Computed values

When a neutral Si vacancy in monoclinic Sm3Si2O6Cl5 (space group C2/m) (Si-rich) is calculated with r²SCAN, the ΔM_tot (excluding 4f moments) is 0.0 μB.